Within DFT (r2SCAN), TiGe2O6 [C2/c] is found to have an electron–LO-phonon coupling constant α_e of 3.63, an e⁻ polaron binding energy of 294 meV, a hole Fröhlich coupling constant of 4.48, a polaronic binding energy of a hole of 365 meV and an average energy of the polar longitudinal-optic modes of 77 meV.
Within r2SCAN+rVV10, C10H9IO2S [P-1] is found to have a nearest-neighbour C–H distance of 1.08 angstrom, a nearest-neighbour spacing d(C–C) of 1.37 angstrom, a nearest-neighbour C–O distance of 1.37 angstrom, a nearest-neighbour O–S distance of 1.50 angstrom and a nearest-neighbour C–I distance of 2.11 angstrom.
TiSe5 [Cmcm] was studied in r2SCAN + SOC (remark: The undoped crystal's own electrons and holes change the coefficient by 10 μV/K or more up to 10¹⁹ per cm³ at 300 K, up to 10¹⁹ at 600 K and up to 10²⁰ at 900 K, and the second set's often at heavier doping and lower temperature too. Those values, of which some even have their sign reversed, hang on the gap, and on giving electrons and holes the same relaxation time. r2SCAN usually makes a gap too narrow), where its n_i at 300 K equals 1.9e+18 cm^-3, its n_i at 600 K equals 1.7e+19 cm^-3 and its n_i at 900 K equals 4.7e+19 cm^-3.
Within DFT (r2SCAN), Nb4W2Mo3 [P-3m1] is found to have a theoretical band gap of 0.00 eV.
Within r2SCAN+U, Na2Cu(CO3)(SO4) [P21/m] is found to have a V_zz(Na) of 0.99 ×10²¹ V/m², a (V_xx − V_yy)/V_zz at the Na site of 0.94, a magnitude of C_Q(Na) of 2.50 MHz, a highest pure quadrupole resonance frequency of sodium of 1.42 MHz, a V_zz(Cu) of -17.1 ×10²¹ V/m² and a (V_xx − V_yy)/V_zz at the Cu site of 0.17.
Li2PtH6 [Fm-3m] (+2% strain along the [110] axis, no transverse cell relaxation) was studied in HSE06+BSE, where its index of refraction at 589 nm (excitons included) equals 2.247.
K3NbSe4 [Pnma] was studied in r2SCAN+rVV10 shifted to the HSE06 gap, where its zero-frequency electronic refractive index equals 2.22, its ε_∞ equals 4.93, its real part of the complex refractive index at 589 nm equals 2.43, its long-wavelength Δn equals 0.046, its birefringence at 589 nm equals 0.071 and its E_onset (direct absorption, α = 1/μm) equals 2.89 eV.
Within DFT (r2SCAN), Ti2NiB2 [Cmmm] is found to have a reflectance (λ = 450 nm) of 50 %, a reflectance (λ = 550 nm) of 50 %, a reflectance (λ = 633 nm) of 47 % and a reflectance (λ = 650 nm) of 46 %.
Y4Pt2Zn5 [P2/m] was studied in DFT (r2SCAN), where its ρ × λ (worst axis) equals 20.3 ×10⁻¹⁶ Ω m².
In2SiS3 [P-1] was studied in r2SCAN+rVV10, where its m_e* (26° from c*) equals 0.21 m_0, its conduction-band effective mass at 16° to the b direction equals 0.69 m_0 and its electron mass 26° off the a-axis equals 3.5 m_0.
Within DFT (r2SCAN), Cu3Mn4S8 [Cm] is found to have a C46 of 3.0 GPa.
Within r2SCAN+rVV10, Hf4CN3 [R-3m] is found to have a W_ad on sapphire(0001) (r²SCAN+rVV10) of 1.37 J m-2.
W2Pt3 [P3m1] (at 12 GPa) was studied in DFT (r2SCAN), where its N(E) within ~0.2 eV of E_F equals 0.736 states/eV per atom.
NaAl(AsO4)F [C2/c] was studied in DFT (r2SCAN), where its phonon free energy at 50 K equals 77 meV per atom, its phonon free energy at 100 K equals 76 meV per atom, its phonon free energy at 200 K equals 69 meV per atom, its phonon free energy at 298 K equals 55 meV per atom, its phonon free energy at 600 K equals -22 meV per atom and its phonon free energy at 1000 K equals -178 meV per atom.
YGa3Al2N6 [P-4m2] was studied in DFT-PBEsol, where its low-frequency dielectric constant equals 11.3.
Within hybrid DFT (HSE06), MgZnSeS [P1] (+1.2% biaxial strain in the (001) plane) is found to have a theoretical minimum direct energy gap of 2.911 eV.